Al5 In7 Sn3 Zr5 [F222] | LDA | unit-cell volume (Z = 4) 1573 Å³
Al3 Co4 Nb1 [I4/mmm] | r2SCAN+rVV10 | cell volume V 195.2 Å³ | number of atoms in the cell 16
ordered Hg$_{0.8}$Cd$_{0.2}$Te [Imm2] | LDA | cell volume (20 atoms) 670.6 Å³
In1 Sr1 [Cmcm] | GGA-PBEsol | conventional cell volume 269.2 Å³ | number of formula units Z 4
SrNiRuB2 [P4/nmm] | r²SCAN | unit-cell volume 155.1 Å³ | number of formula units Z 2
C$_2$H$_5$F$_6$N$_2$Sb [P2$_1$/c] | HSE06+D3 | volume of the unit cell 731.8 Å³ | number of atoms in the cell 64 | volume per atom 11.43 Å³
Ca2RhAuN [P4/mmm] | HSE | unit cell volume 95.48 Å³ | number of atoms in the cell 5
Mg1 Se2 [Pnnm] | r²SCAN | unit cell volume (Z = 2) 139.3 Å³
Ca2 O4 V1 [Pbam] | HSE | unit cell volume (Z = 2) 165.8 Å³
Ga3 O7 P1 [R3m] | r²SCAN | conventional cell volume (hexagonal axes, 33 atoms) 364.6 Å³
SrLa11Mo11TcN36 [P1] | HSEsol | unit cell volume (60 atoms) 951.0 Å³
TiCuSi [P63/mmc] | SevenNet-0 (machine-learned potential) | volume of the conventional unit cell 78.78 Å³ | number of atoms in the cell 6
cubic zinc selenide | r²SCAN | unit cell volume (8 atoms) 181.9 Å³ | volume per atom 22.74 Å³
Pb2HgSnTe4 [P2/m] | SevenNet-l3i5 (machine-learned potential) | unit-cell volume 265.4 Å³ | number of atoms in the cell 8
C5 Si4 Ti1 [I$\bar{4}$] | GGA-PBEsol | volume of the unit cell 216.8 Å³ | number of atoms in the cell 20
Ag2 Cd1 Se4 Si1 [C2] | GGA-PBE | unit cell volume (16 atoms) 436.4 Å³
Hf1 O4 W1 [Pc] | LDA | cell volume V (Z = 2) 126.5 Å³ | volume per atom 10.54 Å³
As4 Ca3 Ga1 Li1 Sr1 [Cm] | GGA-PBE | unit-cell volume (20 atoms) 506.1 Å³
NbOCl$_3$ (niobium oxytrichloride) [P4$_2$/mnm] | rev-vdW-DF2 | volume of the conventional unit cell 453.3 Å³ | number of atoms in the cell 20
Mo2 Nb1 W1 [Fm$\bar{3}$m] | GGA-PBE | cell volume (Z = 4) 261.5 Å³
PtNiGeSi [Pmm2] | GGA-PBEsol | unit cell volume 54.74 Å³ | number of formula units Z 1
Nb1 Ru2 Zr1 [P4/mmm] | optB88-vdW | unit-cell volume (Z = 1) 66.66 Å³ | volume per atom 16.67 Å³
ordered Mg$_{0.25}$Zn$_{0.75}$O [Cm] | rigid-ion Morse (force field) | volume of the conventional unit cell (16 atoms) 187.8 Å³ | volume per atom 11.73 Å³
ilmenite-type magnesium metasilicate | GGA-PBE | unit cell volume (hexagonal axes, 30 atoms) 271.3 Å³
Ge1 Pd3 Sr2 [R$\bar{3}$m] | r²SCAN | unit cell volume (hexagonal axes) 366.2 Å³ | number of atoms in the cell 18
F7 Ni1 Zr1 [Cc] | r2SCAN+U+rVV10 | cell volume 440.6 Å³ | number of atoms in the cell 36
Pd2Au2Ag3 [C2/m] | r2SCAN+SOC | conventional cell volume 231.2 Å³ | number of formula units Z 2 | volume per atom 16.52 Å³
Ga2B3N3As2 [Cm] | GGA-PBE | volume of the conventional unit cell 225.5 Å³ | number of atoms in the cell 20 | volume per atom 11.28 Å³
Ir1 O8 Pt2 Ru1 [Immm] | r²SCAN | cell volume V (Z = 2) 258.3 Å³
Ca1 P2 Rh1 Ru1 [I$\bar{4}$m2] | r²SCAN | unit-cell volume (10 atoms) 158.1 Å³
ordered Hf$_{0.25}$Zr$_{0.75}$SiS [I4mm] | MACE-MPA-0 (machine-learned potential) | unit cell volume 401.5 Å³ | number of atoms in the cell 24 | volume per atom 16.73 Å³
B1 Te1 [P$\bar{3}$m1] | MACE-MPA-0+D3(BJ) (machine-learned potential) (remark: doubtful: it relaxed to a cell whose proportions differ from the given one's by over 8%) | unit-cell volume (Z = 2) 76.47 Å³